{"formula": "CuCd2InS4", "sg": "Cm", "xc": "MACE-MPA-0 (machine-learned potential)", "unit cell volume [Å³]": 384.9, "number of formula units Z": 2}
{"formula": "NaLaIn2Cl6", "sg": "R3", "xc": "optB88-vdW", "unit-cell volume (hexagonal axes, Z = 3) [Å³]": 902.6}
{"formula": "ZnSnO3", "sg": "C2/m", "xc": "SevenNet-0 (machine-learned potential)", "unit-cell volume [Å³]": 254.9, "number of formula units Z": 4, "volume per atom [Å³]": 12.75}
{"formula": "ordered SnS0.375Se0.625", "sg": "C2/m", "xc": "PBE", "unit cell volume [Å³]": 850.5, "number of atoms in the cell": 32}
{"formula": "MnTi2S2Se2", "sg": "C2/m", "xc": "SevenNet-0 (machine-learned potential)", "cell volume V [Å³]": 257.9, "number of atoms in the cell": 14}
{"formula": "ordered Mg0.5Hg0.5S", "sg": "R-3m", "xc": "PBEsol", "volume of the conventional unit cell (hexagonal axes) [Å³]": 286.2, "number of atoms in the cell": 12, "volume per atom [Å³]": 23.85}
{"formula": "lutetium oxide (Lu2O3)", "sg": "P-3m1", "xc": "PET-OMat-S (machine-learned potential)", "conventional cell volume [Å³]": 63.33, "number of formula units Z": 1}
{"formula": "Sn2FeTaO6", "sg": "P4/mmm", "xc": "PBEsol", "conventional cell volume [Å³]": 122.6, "number of formula units Z": 1}
{"formula": "NiAsO3", "sg": "P1", "xc": "r2SCAN", "cell volume [Å³]": 118.5, "number of formula units Z": 2}
{"formula": "K2Ag2SeTe", "sg": "P4mm", "xc": "PET-MAD-S 1.6 (machine-learned potential)", "unit cell volume [Å³]": 169.5, "number of formula units Z": 1, "volume per atom [Å³]": 28.24}
{"formula": "TiPtSi", "sg": "Pnma", "xc": "PET-OMat-S (machine-learned potential)", "cell volume (12 atoms) [Å³]": 179.5}
{"formula": "ordered Ge0.5Si0.5O2", "sg": "C2/m", "xc": "r2SCAN", "unit cell volume [Å³]": 226.2, "number of atoms in the cell": 24, "volume per atom [Å³]": 9.423}
{"formula": "KAlSbH", "sg": "R3m", "xc": "vdW-DF3-opt1", "unit cell volume (hexagonal axes, Z = 3) [Å³]": 302.5}
{"formula": "CaRh2O4", "sg": "Pnma", "xc": "r2SCAN", "unit cell volume (28 atoms) [Å³]": 303.2}
{"formula": "Cs2BiCl6", "sg": "I4/mmm", "xc": "r2SCAN+rVV10", "unit-cell volume (18 atoms) [Å³]": 561.8}
{"formula": "Ti3STe5", "sg": "P3m1", "xc": "rVV10", "unit cell volume (9 atoms) [Å³]": 240.3, "volume per atom [Å³]": 26.70}